According to PBEsol, cubic YZr₃Mn₄Fe₁₆ (P4̄3m, no. 215) has an intrinsic (phonon-limited) resistivity along the easy transport direction at room temperature of 29.55 uOhm cm, a mean spin polarization of the phonon-limited electrical conductivity of -25 %, an abs(mean current spin polarization), e–ph scattering only of 25 % and a maximum spin polarization of the phonon-limited current over all directions of 25 %.